Task: estimate the HSE result for chalcopyrite CuGaTe₂ (I4̄2d, no. 122).
Answer: magnetic moment per formula unit 0.00 μB

Task: estimate the r²SCAN result for MnNiAl₂ (I4/mmm, no. 139).
Answer: magnetic moment per formula unit 0.00 μB

Task: estimate the r²SCAN+rVV10 result for CuNi₄Se₅ (Pnma, no. 62).
Answer: magnetic moment per formula unit 0.00 μB

Q: What does r²SCAN give for Heusler YPd2Pb (Fm-3m)?
A: The magnetic moment per formula unit is 0.00 μB.